Simulation summary

We ran r2SCAN meta-GGA on Hf3Zr2In (Cmmm) and found that its Drude plasma frequency is 3.20 eV, its rms Fermi velocity ⟨v_F²⟩^(1/2) is 2.87 ×10⁵ m/s, its bulk resistivity × electron mean free path is 14.6 ×10⁻¹⁶ Ω m², its smallest principal plasma frequency is 2.91 eV, its maximum Drude plasma frequency is 3.34 eV and its product of resistivity and electron mean free path along the most favourable axis is 12.5 ×10⁻¹⁶ Ω m².
We ran HSE06 hybrid DFT on triclinic Sc2(CH2O2N)(OCN)(OH)3F (P1, No. 1) and found that its net spin moment is 0.00 Bohr magnetons per atom.
When the (210) surface of cubic Cd8Te7Se (F-43m, No. 216) (terminated by a half-occupied layer of Te over Cd, from the bulk band edges) is calculated with HSE06 hybrid DFT, the surface EA is 4.83 eV.
When the (110) surface of orthorhombic Ca3Ni2O7 (Cmc2_1, No. 36) (terminated by O (out of CaO) over Ca (out of CaO) and O, from the bulk band edges) is calculated with r2SCAN meta-GGA, the surface EA is 5.70 eV.
We ran MACE-MPA-0 (machine-learned potential) on tetragonal Ba2IrAgC (P4/mmm, No. 123) and found that its atomic volume is 27.6 Å^3/atom.
We ran HSE06 hybrid DFT on Rb2NaHfOF5 (I4mm) and found that its computed minimum direct energy gap is 6.62 eV, its computed band gap in the presence of spin-orbit coupling is 6.59 eV and its computed smallest direct gap including spin–orbit coupling (SOC) is 6.59 eV.
When orthorhombic BaSrMg2Ag2 (Cmcm, No. 63) is calculated with PET-MAD-S 1.6 (machine-learned potential), the atomic volume is 29.7 Å^3/atom.
When monoclinic KSrRhO3 (C2/m, No. 12) is calculated with r2SCAN meta-GGA, the electric field gradient Vzz at K is -1.24 ×10²¹ V/m², the potassium electric field gradient (EFG) asymmetry parameter is 0.45, the magnitude of CQ(K) is 1.81 MHz, the highest-frequency K NQR line is 0.937 MHz, the electric field gradient Vzz at Sr is 2.04 ×10²¹ V/m² and the strontium electric field gradient (EFG) asymmetry parameter is 0.30.